Computed values

MACE-MPA-0 (machine-learned potential) run on NaK2TlBr4 in Cmmm finished: shear sound speed (polycrystalline) = 1.440 km s⁻¹, Debye temperature from elastic constants = 145.8 K
DFT-PBEsol run on K2AgAuH6 in No. 139 finished: shear sound speed (polycrystalline) = 1.832 km s⁻¹, Debye temperature from elastic constants = 253.0 K
DFT-PBEsol run on ScIn2N3 in No. 71 finished: shear sound speed (polycrystalline) = 3.820 km s⁻¹, Debye temperature from elastic constants = 550.1 K
SevenNet-0 (machine-learned potential) run on Ba3As5PN8O6 in P1 finished: shear sound speed (polycrystalline) = 2.443 km s⁻¹, Debye temperature from elastic constants = 326.4 K
hybrid DFT (HSE06) run on BaSr2MgO in No. 123 finished: shear sound speed (polycrystalline) = 2.335 km s⁻¹, Debye temperature from elastic constants = 242.9 K
DFT (r2SCAN) run on Fe5Pt4Mn in No. 123 finished: shear sound speed (polycrystalline) = 2.493 km s⁻¹, Debye temperature from elastic constants = 346.0 K
DFT-PBEsol run on Nb2Pd in No. 69 finished: shear sound speed (polycrystalline) = 2.635 km s⁻¹, Debye temperature from elastic constants = 347.1 K
DFT (LDA) run on CaPb2Te3 in No. 71 finished: shear sound speed (polycrystalline) = 1.936 km s⁻¹, Debye temperature from elastic constants = 201.2 K
PET-OMAD-S (machine-learned potential) run on BiSb7 in No. 160 finished: shear sound speed (polycrystalline) = 1.847 km s⁻¹, Debye temperature from elastic constants = 195.5 K
PET-OMat-S (machine-learned potential) run on Ta2Nb2Co4Si3Ge in No. 121 finished: shear sound speed (polycrystalline) = 3.329 km s⁻¹, Debye temperature from elastic constants = 447.6 K
DFT (r2SCAN) run on Ba2CaB2Te2Se4 in No. 2 finished: shear sound speed (polycrystalline) = 1.659 km s⁻¹, Debye temperature from elastic constants = 175.9 K
DFT-PBEsol run on Zr4Te3S in No. 6 finished: shear sound speed (polycrystalline) = 2.390 km s⁻¹, Debye temperature from elastic constants = 283.3 K